First-principles data

AsIrTa (Pnma)
functional: r2SCAN
total magnetic moment per formula unit: 0.00 μB

Ac₂K₂S₆U (C2/m)
functional: r²SCAN+rVV10
total spin moment per formula unit: 2.00 μB

NaMgMoF6 (P-31c)
functional: r²SCAN+U
remark: the magnetic order is undecided
magnetic moment: 3.00 μB per formula unit

PbTa2O6 (P-31m)
functional: HSE06
magnetic moment per formula unit: 0.00 μB

Al₂PSb (I4̄2d)
functional: r²SCAN+rVV10
net magnetic moment: 0.00 μB per formula unit

BaAuSi (P63/mmc)
functional: PBE
magnetic moment: 0.00 μB/formula unit

Cu₂MnSe₄Si (I4̄2m)
functional: r2SCAN
remark: other calculations of this phase find no net moment
magnetic moment: 5.00 μB/formula unit

LaMg₅Sc₄ (P4/mmm)
functional: r2SCAN
net magnetic moment: 0.03 μB per formula unit

CoGeTe (P2₁/c)
functional: PBE
magnetic moment: 0.00 μB per formula unit

Ga₃Rb (I4̄m2)
functional: r²SCAN+rVV10
magnetic moment: 0.00 μB/formula unit

Co₃Mn (Pm3̄m)
functional: r2SCAN
net magnetic moment: 9.04 μB per formula unit

Cu₂SeSiTe₂ (Cc)
functional: r²SCAN+rVV10
net moment per formula unit: 0.00 μB

Ti2Ru3Ge (P-3m1)
functional: r2SCAN
total magnetic moment: 0.00 μB per formula unit

C₂CuNi₂ (P3̄m1)
functional: r2SCAN
remark: the magnetic order is undecided
total magnetic moment per formula unit: 1.46 μB

AsHf (Fm3̄m)
functional: r2SCAN
total spin moment: 0.00 μB/formula unit

CsGa₃Hg₄In₂S₆Se₆ (P1)
functional: r2SCAN
magnetic moment per formula unit: 0.00 μB